DFT results

[r2SCAN+rVV10] FeSi3P5 [P1]: mass density = 3.46 g/cc, energy above the convex hull of competing phases = 52 meV atom⁻¹, atomization energy per atom = 4.35 eV/atom